Simulation summary

r²SCAN run on cubic Zr₃Ni₆Zn₂ [Im-3m] finished: reflectivity (450 nm) = 61 %, reflectivity (550 nm) = 65 %, reflectivity (633 nm) = 66 %, reflectivity (650 nm) = 66 %
r²SCAN run on orthorhombic MgSi₂B₂O₈ [Pnma] finished: mass per unit volume = 3.01 g/cm3, energy above the convex hull of competing phases = 54 meV/atom, cohesive energy of the solid = 6.38 eV per atom
GGA-PBEsol run on monoclinic Mg₄VSbAs₆ [Cm] finished: formation energy = -0.2 eV per atom
r²SCAN run on rhombohedral Cu₂Sn₃ (0001) surface [R-3c], 7.9 Å thick film (remark: doubtful) finished: electronic DOS in a window of about ±0.2 eV centered on the Fermi energy = 0.569 states/eV per atom
r²SCAN run on tetragonal Li₂TlAlO₄ [I-42m] finished: electron DOS effective mass = 0.35 m_0, conduction-band effective DOS at 300 K = 5.3e+18 cm⁻³, CB1–CB2 separation = 4.46 eV, effective mass (holes) = 3.1 m_0, hole DOS effective mass = 7.6 m_0, effective density of states for holes at T = 300 K = 5.3e+20 cm⁻³
r²SCAN run on Sr4In5Ge2 [P2/m] finished: G = 21.3 GPa, Young's modulus E = 53.7 GPa, negative ratio of transverse to axial strain = 0.26, mass per unit volume = 5.26 g/cm3, incompressibility K = 37.4 GPa, universal anisotropy index A^U = 0.30
r²SCAN run on orthorhombic Mn₅Fe [Cmmm] finished: phonon free energy Fph(50 K) = 35 meV/atom, phonon free energy Fph(100 K) = 32 meV/atom, phonon free energy Fph(200 K) = 17 meV/atom, phonon free energy Fph(298 K) = -9 meV/atom, phonon free energy Fph(600 K) = -131 meV/atom, phonon free energy Fph(1000 K) = -352 meV/atom
r²SCAN run on tetragonal V₂PtGa [P4/mmm] finished: occupation n_4p per Ga atom = 2.6, occupied Ga 4p band center relative to the Fermi level = -3.59 eV
r2SCAN0 run on rock-salt thorium monocarbide finished: formation energy = -0.5 eV per atom [expt.: formation enthalpy = -29.6 kcal/mol, or -0.642 eV/atom (298.15 K, combustion calorimetry)]
r2SCAN+rVV10 run on orthorhombic Ba₂MnSe₃ [Pnma] finished: largest sphere-integrated spin magnetisation = 4.20 μB, energy by which the best altermagnetic configuration is favored over the best non-altermagnetic one = -35 meV per magnetic atom
GGA-PBEsol run on YSiS [P3m1] finished: magnetic moment per atom = 0.0 μB per atom
PBEsol+DMFT run on orthorhombic AgTiSnS₄ [Imma] finished: largest persistent d-electron local moment in the paramagnet = 0.226 μB, largest unscreened (instantaneous) d-shell local moment = 1.485 μB, m*/m_band = 1.186
r2SCAN+U run on orthorhombic Sr₃NiO₅ [Pnma] finished: mass per unit volume = 5.17 g/cm3, energy above the convex hull of competing phases = 107 meV/atom
r2SCAN+rVV10 with HSE06 band edges run on Zn2Sn2As3P [C2], Sn vacancy, in the growth that favours it most finished: formation energy at the VBM for charge state +2 = 1.98 eV, formation energy at the VBM for charge state +1 = 2.04 eV, formation energy at the VBM for charge state 0 = 1.84 eV, formation energy at the VBM for charge state -1 = 3.23 eV, formation energy at the VBM for charge state -2 = 4.38 eV, formation energy at the VBM for charge state -3 = 5.40 eV
MACE-MPA-0 (machine-learned potential) run on rhombohedral ordered Sn₀.₅Ge₀.₅S₀.₂₅Se₀.₇₅ [R3m], ε = +1.5% along [11-20], all other strain components zero finished: lowest optical-branch frequency at the BZ center (negative for an imaginary mode) = 36.31 1/cm
r²SCAN run on monoclinic Cr₂V₄Se₉ [C2/c] finished: atomic volume = 20 Å³ per atom
r2SCAN with HSE06 band edges run on tetragonal strontium gallium tantalate (Sr₂GaTaO₆) [I4/m], Sr vacancy (remark: further charges may be stable) finished: E_ZPL (electron capture, initial charge -1) = 4.86 eV, reorganization energy for electron capture by the q = -1 defect = 1.29 eV, mean phonon energy of the q → q − 1 electron-capture transition with q = -1 = 52 meV, lower-bound estimate of the Huang–Rhys parameter S for electron trapping in charge state -1 = 24.6, classical activation energy for non-radiative electron capture by a centre of charge -1 = 2.47 eV, vertical emission energy for radiative electron capture by the -1 state = 3.57 eV
r2SCAN+D3(BJ)-ATM run on rhombohedral BeHg₆Te₇ [R3], Hg-site Cd (site 1 of 2), 1 of 12 replaced finished: theoretical occupied-unoccupied gap = 0.181 eV
HSE06 run on GaAlSb2 [I-42d], Sb vacancy (remark: further charges may be stable) finished: E(+/0) - E_VBM = 0.71 eV, E_CBM - E(+/0) = 0.70 eV, E(0/3−) - E_VBM = 0.78 eV, E_CBM - E(0/3−) = 0.63 eV
r2SCAN+rVV10 run on Ni₃Sn₄(100) (C2/m) on top of ZnSiN₂(120) (Pna2₁) finished: minimum interfacial distance = 1.84 Å
r2SCAN+rVV10 run on C16H16N2O10Zn [P1] finished: avg. Bader charge (N) = -1.34 e, avg. Bader charge (H) = 0.26 e, avg. Bader charge (Zn) = 1.39 e, avg. Bader charge (C) = 0.60 e, avg. Bader charge (O) = -1.26 e
MACE-MPA-0+D3(BJ) (machine-learned potential) run on orthorhombic InGaS₃ [Cmc2₁], [100] axis strained uniaxially by -1% finished: lowest optical-branch frequency at the BZ center (negative for an imaginary mode) = 45.33 1/cm
r2SCAN + SOC run on monoclinic PtSeO₃ [P2₁/m] finished: S (undoped, 900 K) = -372 μV/K
r2SCAN with HSE06 band edges run on enstatite (magnesium metasilicate), Mg-site Li, Wyckoff position 8c at (0.14, 0.12, 0.51) (remark: further charges may be stable) finished: E(0/−) - E_VBM = 2.06 eV, E_CBM - E(0/−) = 4.71 eV
r²SCAN run on β-osmium tetraphosphide finished: E_coh with spin-orbit coupling = 4.72 eV per atom
r²SCAN run on orthorhombic BaLaGa₄ [Immm] finished: G = 39.8 GPa, Young's modulus E = 96.4 GPa, negative ratio of transverse to axial strain = 0.21, mass per unit volume = 5.87 g/cm3, incompressibility K = 54.5 GPa, universal anisotropy index A^U = 0.07
r²SCAN run on tetragonal La₅PSe₄ (0 0 1) surface [I4/mmm], 15.0 Å thick film finished: mean NN distance = 2.974 Å, slab thickness between the outermost nuclei = 12.43 Å, shortest interatomic contact = 2.920 Å
r2SCAN+rVV10 run on FrMgSbTe3 [P21/m] finished: occupied Te 5p band centre relative to the VBM = -1.79 eV
r²SCAN run on monoclinic Ta₄Ag [C2/m] (remark: with spin-orbit coupling) finished: energy above the convex hull of competing phases = 41 meV/atom
r2SCAN+rVV10 run on monoclinic BaLaBi₂Se₆ [P2₁/c] finished: Ba-site Vzz = 5.45 ×10²¹ V/m², asymmetry parameter of the electric field gradient at Ba = 0.52, modulus of the barium nuclear quadrupole coupling e²Qq/h = 31.1 MHz, max. NQR freq. (Ba) = 16.2 MHz, La-site Vzz = 4.39 ×10²¹ V/m², asymmetry parameter of the electric field gradient at La = 0.95
r²SCAN run on orthorhombic strontium orthogermanate (Sr₂GeO₄) [Fddd] finished: mean atoms-in-molecules (AIM) basin volume for Sr = 17.7 Å³, mean atoms-in-molecules (AIM) basin volume for Ge = 8.3 Å³, mean atoms-in-molecules (AIM) basin volume for O = 17.1 Å³
r²SCAN run on orthorhombic LaAsS (1 0 0) surface [Pnma], top layer S, then La finished: displacement of surface sulfur atoms away from the middle of the slab = 0.05 Å